DFT results

Compound & Space group & Theory & E_above_hull [meV atom⁻¹] & Crystal binding energy relative to isolated atoms [eV atom⁻¹] & Fermi-level density of states [per eV per atom] & Sommerfeld parameter γ from the bare DOS at E$_F$ [mJ/(mol K²)] & Crystal density [g cm⁻³] & Formation energy E$_f$ calculated with spin–orbit coupling (SOC) [eV atom⁻¹] \\
\hline
AlHf$_4$N$_2$S & P-6m2 & r2SCAN & 104 & 6.60 & 0.31 & 5.84 & 11.09 & -1.399 \\
PaTcSiH$_2$ & Cmcm & r2SCAN & 26 & 4.92 & 0.57 & 6.70 & 10.07 & -0.536 \\